MgRh2Ga4 (P42/mnm) | r2SCAN | conventional cell volume (14 atoms) 223.3 Å³
ZrTiCo2Ni12 (I4/mmm) | PBEsol | conventional cell volume 358.3 Å³ | number of atoms in the cell 32
Tl2CS3 (C2/c) | r2SCAN+rVV10 | conventional cell volume (Z = 4) 568.1 Å³ | volume per atom 23.67 Å³
LuScMn2Ru2Si4 (C222) | PET-OMat-S (machine-learned potential) | conventional cell volume 313.2 Å³ | number of formula units Z 2
ThP2S6 (P42/m) | r2SCAN | conventional cell volume 489.1 Å³ | number of atoms in the cell 18 | volume per atom 27.17 Å³
ordered Hf0.75Zr0.25O2 (P1) | PBE | conventional cell volume 136.1 Å³ | number of atoms in the cell 12
ScZrNi2 (P4/mmm) | r2SCAN+rVV10 | conventional cell volume (4 atoms) 64.05 Å³
MgCdHg2S4 (P4mm) | PET-MAD-S 1.6 (machine-learned potential) | conventional cell volume (8 atoms) 162.7 Å³ | volume per atom 20.34 Å³
Ca2SbF (Pmmn) | PBEsol | conventional cell volume 197.7 Å³ | number of atoms in the cell 8
Mg2ScNbO6 (R3) | PBEsol | conventional cell volume (hexagonal axes) 327.9 Å³ | number of atoms in the cell 30
TiNbAl4 (F222) | PBE | conventional cell volume 402.9 Å³ | number of atoms in the cell 24
LiCu2InTiSe4 (P-42m) | PET-OMat-S (machine-learned potential) | conventional cell volume (Z = 1) 235.3 Å³